First-principles data

With r²SCAN, we obtain for Cs2MgZn3F12 (R-3m) a ΔE_hull of 5 meV/atom, a cohesive energy per atom of 3.67 eV per atom, a density of states at the Fermi energy of 0.27 per eV per atom, a Sommerfeld constant without mass enhancement of 11.5 mJ/(mol K²) and a mass density of 4.35 g/cc.

Experimentally, NbSi2 (P6222) has a Sommerfeld coefficient of 3.45 mJ/(mol K²) (low-temperature specific heat) and a density of 5.69 g/cm³. Calculations on C40 niobium disilicide (NbSi2) (No. 180) with r²SCAN yield a ΔE_hull of 0.0 meV/atom, a cohesive energy per atom of 5.79 eV per atom, a density of states at the Fermi energy of 0.34 per eV per atom, a Sommerfeld constant without mass enhancement of 2.40 mJ/(mol K²) and a mass density of 5.67 g/cc.

With PBEsol+DMFT, we obtain for hexagonal C1 Ga1 V2 (No. 194) (uniaxial strain ∥ [1-100]: -1%) a γ of 6.752 mJ/(mol K²).

Calculations on tetragonal Ba1 Ge2 Zn2 (No. 139) with r²SCAN yield a ΔE_hull of 84 meV/atom, a cohesive energy per atom of 2.91 eV per atom, a density of states at the Fermi energy of 0.31 per eV per atom, a Sommerfeld constant without mass enhancement of 3.60 mJ/(mol K²) and a mass density of 6.29 g/cc.

Calculations on rhombohedral Cl1 Tc1 Th1 (No. 166) with r²SCAN+rVV10 yield a ΔE_hull of 0.0 meV/atom, a cohesive energy per atom of 5.94 eV per atom, a density of states at the Fermi energy of 0.64 per eV per atom, a Sommerfeld constant without mass enhancement of 4.56 mJ/(mol K²), a mass density of 7.85 g/cc and a spin-orbit-corrected formation energy per atom of -1.163 eV per atom.

With r²SCAN, we obtain for Ca2PdPt4Si3 (P-4m2) a ΔE_hull of 93 meV/atom, a cohesive energy per atom of 5.41 eV per atom, a density of states at the Fermi energy of 0.55 per eV per atom, a Sommerfeld constant without mass enhancement of 12.9 mJ/(mol K²), a mass density of 9.87 g/cc and a spin-orbit-corrected formation energy per atom of -0.893 eV per atom.

With r²SCAN, we obtain for tetragonal Fe1 Mg1 Rh4 Zn2 (No. 123) a ΔE_hull of 6 meV/atom, a cohesive energy per atom of 4.31 eV per atom, a density of states at the Fermi energy of 0.42 per eV per atom, a Sommerfeld constant without mass enhancement of 7.92 mJ/(mol K²) and a mass density of 9.52 g/cc.

Calculations on orthorhombic Ag1 Au5 Y6 (No. 65) with r²SCAN yield a ΔE_hull of 28 meV/atom, a cohesive energy per atom of 4.55 eV per atom, a density of states at the Fermi energy of 0.56 per eV per atom, a Sommerfeld constant without mass enhancement of 16.0 mJ/(mol K²), a mass density of 9.72 g/cc and a spin-orbit-corrected formation energy per atom of -0.851 eV per atom.